Computed values

hybrid DFT (HSE06) run on hafnium titanium tungsten oxide Hf3Ti12WO32 (P1) finished: formation energy = -3.2 eV per atom
DFT (r2SCAN) run on Ta3MoSi2C2 (P3m1), on the lattice of Ta3MoGa2C2 finished: phonon-limited resistivity at 300 K = 52 μΩ cm